[r2SCAN with the gap of HSE06, with independent particles] Ca3UN4 (space group I4/mmm), gap: own, wavelength: 532, pitch: 239, height: 266: n (film, λ = 532 nm) = 2.73, film extinction coefficient at 532 nm = 0.00